We ran r2SCAN on ZnBe2Te3 (#9) (remark: signs depend on the cell's orientation) and found that its clamped-ion electro-optic coefficient r33 is -1.78 pm/V, its clamped-ion electro-optic coefficient r21 is -1.22 pm/V, its clamped-ion electro-optic coefficient r62 is -1.23 pm/V, its clamped-ion electro-optic coefficient r11 is 1.27 pm/V, its clamped-ion electro-optic coefficient r51 is 0.86 pm/V and its clamped-ion electro-optic coefficient r23 is 0.85 pm/V.
We ran r2SCAN on Sc4IrIn3 (P4/mmm) and found that its Sc 3d projected DOS at the Fermi level (states/eV per Sc atom) is 0.62, its Ir 5d projected DOS at the Fermi level (states/eV per Ir atom) is 0.30, its In 5s projected DOS at the Fermi level (states/eV per In atom) is 0.022 and its In 5p projected DOS at the Fermi level (states/eV per In atom) is 0.18.
When Al2SbP (I-42d) is calculated with strained cells' stresses (r²SCAN+rVV10), the longitudinal modulus CL as entered in AMSET is 128 GPa.
When Y2Ir2Si2C (#12) is calculated with r2SCAN (remark: metallic, and in good metals electrons carry most of the heat), the K/G is 1.73, the P-wave velocity VP is 5.46 km/s, the shear sound velocity is 3.12 km/s, the average elastic wave velocity vm is 3.47 km/s, the Debye temperature is 404 K and the κL,min is 1.0 W m-1 K-1.
We ran r²SCAN+rVV10 with HSE06 band edges on bismuth scandate (010) on a calcium zirconate (001) substrate and found that its barrier height for holes going from BiScO3 to CaZrO3 is 0.32 eV and its barrier height for electrons going from CaZrO3 to BiScO3 is -1.73 eV.
We ran MACE-MPA-0 (machine-learned potential) on NbWV4 (#216) and found that its vL (polycrystal) is 6.174 km/s, its aggregate shear-wave velocity VS is 3.267 km/s and its Debye characteristic temperature from elastic data is 442.7 K.
When Gd2Nb2O7 (Fd-3m) (double counting: following, bands: r2scan, kelvin: 600) is calculated with r²SCAN+DMFT at 600 K, the magnetic-ion PDOS normalized to the total DOS at the poorer DMFT gap edge (0 when the gap is absent or determined by a wide band) is 0.00 %.
When TlAm2I6 (#162) is calculated with HSE06, the calculated band gap in one spin channel is 4.17 eV.
We ran r2SCAN on Sc2Pd2Pb (#127) (biaxially strained by +1.5% in the (110) plane) (remark: doubtful) and found that its ΔE vs. the undeformed cell is 3.952 meV/atom.
We ran r2SCAN on YCuAu4Zn2 (#166) and found that its interband contribution to ε2 at 3 eV is 5.6 and its interband contribution to ε2 at 5 eV is 5.3.
When Ba3BPS7 (#62) (at 300 kelvin) is calculated with r²SCAN+rVV10, the lattice thermal conductivity along the a axis within a single 100 nm grain is 0.55 W m-1 K-1, the single-grain lattice thermal conductivity κl (b axis, 100 nm grain) is 0.71 W m-1 K-1 and the lattice thermal conductivity κL of an individual 100 nm crystallite along the c axis is 0.53 W m-1 K-1.
When CuAgAl2 (#63) is calculated with r2SCAN, the reflectance (λ = 450 nm) is 76 %, the reflectance (λ = 550 nm) is 74 %, the reflectance (λ = 633 nm) is 72 % and the reflectance (λ = 650 nm) is 71 %.